DFT results

compound, space group, method, result
ZrIn2MgN4, "I-42m, No. 121", HSE06 hybrid DFT, cell volume V (16 atoms) 236.6 Å³; volume per atom 14.79 Å³
SiGeN2O, P21, r2SCAN meta-GGA, cell volume V (Z = 2) 128.4 Å³; volume per atom 12.84 Å³
Zn2Si2S3Te3, "C2/m, No. 12", DFT (PBE), cell volume V (20 atoms) 456.2 Å³; volume per atom 22.81 Å³
SrBaC2O6, "Pm, No. 6", MACE-MPA-0 (machine-learned potential), cell volume V 152.6 Å³; number of formula units Z 1
Y6ScInN8, P2/m, r2SCAN meta-GGA, cell volume V 224.2 Å³; number of atoms in the cell 16
PbCu2SiSe2Te2, C2, r2SCAN meta-GGA, cell volume V (16 atoms) 415.2 Å³; volume per atom 25.95 Å³
D022 niobium trialuminide, -, r2SCAN+rVV10, cell volume V (8 atoms) 125.5 Å³
PdCaBN, "P4/nmm, No. 129", r2SCAN meta-GGA, cell volume V (Z = 2) 108.2 Å³
PtSrTe, "I41md, No. 109", r2SCAN meta-GGA, cell volume V (12 atoms) 323.5 Å³
CdRb2O2, "Pbcn, No. 60", r2SCAN meta-GGA, cell volume V (20 atoms) 423.8 Å³; volume per atom 21.19 Å³
Pu3Cs4O12, "C2/m, No. 12", r2SCAN meta-GGA, cell volume V 776.7 Å³; number of atoms in the cell 38
Cu4PdSb, "F-43m, No. 216", MACE-MPA-0 (machine-learned potential), cell volume V (Z = 4) 341.9 Å³
D022 NbNi3, -, DFT (PBE), cell volume V 99.05 Å³; number of atoms in the cell 8
matlockite-type barium fluorobromide, "P4/nmm, No. 129", r2SCAN+rVV10, cell volume V (Z = 2) 149.6 Å³; volume per atom 24.93 Å³
SnGePb4, P-3m1, PET-OMAD-S (machine-learned potential), cell volume V 441.9 Å³; number of formula units Z 2; volume per atom 36.82 Å³
Ru3TiBa4O12, "R-3m, No. 166", r2SCAN meta-GGA, "cell volume V (hexagonal axes, Z = 3) 810.6 Å³"
Zr2HfO6, "C2, No. 5", revPBE, cell volume V 459.8 Å³; number of formula units Z 2
L12 Pd3Fe, "Pm-3m, No. 221", optB88-vdW, cell volume V (4 atoms) 58.84 Å³; volume per atom 14.71 Å³
ZrTaC2, Imma, DFT (PBEsol), cell volume V 375.4 Å³; number of atoms in the cell 32
cesium metaarsenite (CsAsO2), "P212121, No. 19", r2SCAN+rVV10, cell volume V 370.7 Å³; number of formula units Z 4
platinum cobaltate (CoPtO2), "R-3m, No. 166", r2SCAN+rVV10, "cell volume V (hexagonal axes, Z = 3) 121.7 Å³; volume per atom 10.14 Å³"
Ni2Co3Pd, P-6m2, r2SCAN meta-GGA, cell volume V 68.98 Å³; number of atoms in the cell 6
barium hexafluorosilicate (BaSiF6), "R-3m, No. 166", PET-MAD-S 1.6 (machine-learned potential), cell volume V (hexagonal axes) 314.1 Å³; number of formula units Z 3
chalcopyrite cadmium tin arsenide, -, DFT (PBEsol), cell volume V (Z = 4) 445.7 Å³
GeAsN3, "P21, No. 4", HSE06 hybrid DFT, cell volume V 132.9 Å³; number of formula units Z 2
BaNaBO3, "C2/m, No. 12", PBE0, cell volume V (24 atoms) 325.2 Å³
Mg3Se2S, "Cmc21, No. 36", DFT (PBEsol), cell volume V 596.8 Å³; number of atoms in the cell 24; volume per atom 24.86 Å³
rocksalt germanium carbide, -, r2SCAN+D3(BJ), cell volume V (8 atoms) 81.15 Å³
Y6Sb2TeSe3, C2/m, r2SCAN+rVV10, cell volume V 634.1 Å³; number of formula units Z 2
Sn2AuNiPd4, "Pmmm, No. 47", r2SCAN meta-GGA, cell volume V 126.9 Å³; number of formula units Z 1
PbSi5Ge6, P3m1, DFT (PBEsol), cell volume V (Z = 1) 271.9 Å³
AlGa3Au2Ca2, "Cm, No. 8", DFT (PBEsol), cell volume V 310.1 Å³; number of formula units Z 2